First-principles data

## terbium monosulfide (TbS) (space group Pm-3m)
r2SCAN meta-GGA results
conventional cell volume: 39.66 Å³
number of formula units Z: 1
volume per atom: 19.83 Å³

## rock-salt NdSe (space group Fm-3m)
PBE+U results
conventional cell volume (8 atoms): 213.6 Å³

## Zr2MgN (space group Cmcm)
N12 results
conventional cell volume: 271.6 Å³
number of atoms in the cell: 16

## Fe3CrO6 (space group R32)
HSE06 hybrid DFT results
conventional cell volume (hexagonal axes): 596.4 Å³
number of formula units Z: 6

## V2SiMoC4 (space group P3m1)
HSE06 hybrid DFT results
conventional cell volume: 90.02 Å³
number of formula units Z: 1

## Nb3C2N (space group P6322)
DFT (PBEsol) results
conventional cell volume: 129.2 Å³
number of atoms in the cell: 12

## ZrMoCS (space group P-6m2)
DFT (PBE) results
conventional cell volume (8 atoms): 113.3 Å³

## NaLiNb2O6 (space group R3)
MACE-MPA-0+D3(BJ) (machine-learned potential) results
conventional cell volume (hexagonal axes): 348.2 Å³
number of formula units Z: 3

## LiNiAl2 (space group Fm-3m)
r2SCAN+rVV10 results
conventional cell volume (Z = 4): 197.9 Å³

## Dy2CoSi2 (space group C2/m)
r2SCAN meta-GGA results
conventional cell volume (Z = 4): 374.2 Å³

## Ba3WB2O9 (space group Cm)
r2SCAN meta-GGA results
conventional cell volume (Z = 2): 451.5 Å³

## rock-salt lanthanum monophosphide (space group Fm-3m)
DFT (PBEsol) results
conventional cell volume: 213.7 Å³
number of formula units Z: 4

## Zr2Ti2PbSn (space group I4mm)
MACE-MPA-0 (machine-learned potential) results
conventional cell volume (12 atoms): 257.8 Å³
volume per atom: 21.48 Å³

## Mg2Pd3As (space group R-3m)
rev-vdW-DF2 results
conventional cell volume (hexagonal axes, Z = 3): 302.0 Å³

## LaPtSn2 (space group P21/m)
DFT (PBEsol) results
conventional cell volume: 196.9 Å³
number of formula units Z: 2
volume per atom: 24.61 Å³

## cadmium gallium oxide (CdGa2O4) (space group Imma)
DFT (PBEsol) results
conventional cell volume (Z = 4): 318.6 Å³
volume per atom: 11.38 Å³

## U8VMo2Tc (space group Pmmm)
r2SCAN+rVV10 results
conventional cell volume: 209.2 Å³
number of atoms in the cell: 12

## TiRu8 (space group I4/mmm)
DFT (PBEsol) results
conventional cell volume: 245.0 Å³
number of atoms in the cell: 18

## ScHfIrPd (space group F-43m)
r2SCAN meta-GGA results
conventional cell volume: 279.3 Å³
number of formula units Z: 4
volume per atom: 17.46 Å³

## CoPd (space group P-6m2)
DFT (PBEsol) results
conventional cell volume (Z = 1): 25.47 Å³
volume per atom: 12.74 Å³

## MgHg4S5 (space group I-4)
PET-MAD-S 1.6 (machine-learned potential) results
conventional cell volume: 508.7 Å³
number of formula units Z: 2
volume per atom: 25.44 Å³

## MgPdV2O6 (space group C2/m)
r2SCAN+U results
conventional cell volume (Z = 2): 274.8 Å³

## Zn3Al (space group C2/m)
HISS results
conventional cell volume: 123.6 Å³
number of atoms in the cell: 8
volume per atom: 15.45 Å³

## FrLa(SeO3)2 (space group C2/c)
r2SCAN meta-GGA results
conventional cell volume: 762.4 Å³
number of atoms in the cell: 40
volume per atom: 19.06 Å³